Simulation summary

AsF5Na2 (space group I4mm, no. 107) was studied in r²SCAN, where its cell volume V equals 213.2 Å³, its number of formula units Z equals 2 and its volume per atom equals 13.33 Å³.
ordered SnTe0.5Se0.25S0.25 (space group P2/m, no. 10) was studied in r2SCAN+rVV10, where its cell volume V equals 227.4 Å³ and its number of atoms in the cell equals 8.
Within MACE-MPA-0 (machine-learned potential), ScHf3Zr2 (space group P-62m) is found to have a cell volume V (Z = 1) of 136.5 Å³.
Within GGA-PBEsol, Si4TiWZr2 (space group Pm, no. 6) is found to have a cell volume V (8 atoms) of 125.5 Å³ and a volume per atom of 15.68 Å³.
CsGa7 (space group R-3m, no. 166) was studied in PET-OMAD-S (machine-learned potential), where its cell volume V (hexagonal axes, Z = 6) equals 1078 Å³.
As4Hg3In3Se2 (space group P-4m2, no. 115) was studied in GGA-PBE, where its cell volume V equals 358.4 Å³, its number of formula units Z equals 1 and its volume per atom equals 29.87 Å³.
BiInPbTe4 (space group I-4m2, no. 119) was studied in GGA-PBEsol, where its cell volume V equals 476.0 Å³ and its number of atoms in the cell equals 14.
S3Sb4Te3 (space group P1, no. 1) was studied in PET-OMAD-S+D3(BJ) (machine-learned potential), where its cell volume V equals 259.8 Å³ and its number of formula units Z equals 1.
CsEuAsSe3 (space group P21/c) was studied in r2SCAN+rVV10, where its cell volume V equals 741.4 Å³ and its number of atoms in the cell equals 24.
CoRuTa2 (space group Fm-3m, no. 225) was studied in r²SCAN, where its cell volume V (Z = 4) equals 243.2 Å³.
Within GGA-PBEsol, AsGaIn2P2 (space group P3m1, no. 156) is found to have a cell volume V (6 atoms) of 147.0 Å³.
Within r²SCAN, CuInSn (space group P42/mmc) is found to have a cell volume V (6 atoms) of 128.1 Å³.
ordered SrZr0.5Ti0.5O3 (space group P4mm, no. 99) was studied in MACE-MPA-0 (machine-learned potential), where its cell volume V (10 atoms) equals 137.7 Å³ and its volume per atom equals 13.77 Å³.
B2Ga3NSb4 (space group R3m, no. 160) was studied in HSE, where its cell volume V (hexagonal axes, 30 atoms) equals 618.8 Å³ and its volume per atom equals 20.63 Å³.
Br8Hg2RbRu (space group P-1, no. 2) was studied in r2SCAN+rVV10, where its cell volume V equals 364.6 Å³, its number of formula units Z equals 1 and its volume per atom equals 30.38 Å³.
NiPZr4 (space group P4/mcc, no. 124) was studied in r²SCAN, where its cell volume V equals 222.6 Å³ and its number of formula units Z equals 2.
Within r2SCAN+rVV10, potassium germanium tribromide (space group Cmcm, no. 63) is found to have a cell volume V of 591.8 Å³, a number of formula units Z of 4 and a volume per atom of 29.59 Å³.
Within GGA-PBE, CoNiSb6 (space group C2/m, no. 12) is found to have a cell volume V (32 atoms) of 772.2 Å³.
NaCl-type cadmium monosulfide was studied in MACE-MPA-0 (machine-learned potential), where its cell volume V (8 atoms) equals 166.9 Å³.
Within MS-PBEl, CrFeMn2 (space group Fm-3m, no. 225) (remark: doubtful) is found to have a cell volume V of 197.5 Å³ and a number of formula units Z of 4.
AsInSn (space group I4mm, no. 107) was studied in SCAN+rVV10, where its cell volume V (6 atoms) equals 144.3 Å³ and its volume per atom equals 24.06 Å³.
Within r²SCAN, Al2In3P2Sb3 (space group R3m, no. 160) is found to have a cell volume V (hexagonal axes) of 868.6 Å³, a number of formula units Z of 3 and a volume per atom of 28.95 Å³.
Cd3Se2Te2Zn (space group Cmm2, no. 35) was studied in Stillinger-Weber (force field), where its cell volume V equals 469.3 Å³ and its number of formula units Z equals 2.
Within SevenNet-0 (machine-learned potential), nickel is found to have a cell volume V (4 atoms) of 43.04 Å³.